First-principles data

RbKAgAs (Ama2, #40) / r²SCAN+rVV10 / VB1–VB2 splitting 0.20 eV
Sc4PtAu3 (Pmmm, #47) / DFT-r2SCAN / calculated bandgap energy 0.00 eV
β-tellurium trioxide / DFT-r2SCAN / E_f -0.96 eV/atom [measured: formation enthalpy = -348 kJ/mol (298 K)]
PbGe(PO4)2 (C2/c, #15), 600 K / DFT-r2SCAN / upper cut-off frequency enclosing 50% of the integrated spectral thermal conductivity κ(ω) 151 cm^-1 / upper cut-off frequency enclosing 90% of the integrated spectral thermal conductivity κ(ω) 592 cm^-1
nickel metavanadate (C2/m, #12), (001) facet / HSE06, as a correction to r²SCAN+U+rVV10 / surface HSE06 ionization potential 7.74 eV / HSE06 electron affinity of the most stable surface 4.20 eV
SbN2F5 (Immm) / TASK / conduction-band effective mass 1.49 m₀
SmRh3C (Pm-3m, #221) / r²SCAN + spin-orbit coupling (remark: The undoped crystal's own electrons and holes change the coefficient by 10 μV/K or more up to 10²⁰ per cm³ at 300 K, up to 10²¹ at 600 K and up to 10²¹ at 900 K, and the second set's often at heavier doping and lower temperature too. Those values, of which some even have their sign reversed, hang on the overlap, and on giving electrons and holes the same relaxation time. r2SCAN can close a real gap. In the DFT code and without spin-orbit coupling, HSE06 gives these bands no gap) / intrinsic Seebeck coefficient at 300 K with DOS scattering 7 μV/K / intrinsic Seebeck coefficient at 600 K with DOS scattering 23 μV/K / intrinsic Seebeck coefficient at 900 K with DOS scattering 29 μV/K
Ba3Pt7Al2 (R-3m, #166) / DFT-r2SCAN / unscreened intraband plasma energy 3.30 eV / smallest principal Drude plasma energy ħω_p 2.86 eV / first (lowest) plasmon energy 16.80 eV / localized surface plasmon resonance quality factor −ε1/ε2 at 633 nm 0.15 / total solar absorptance of an opaque surface 42 % / daylight transmittance of a 10 nm film 27 %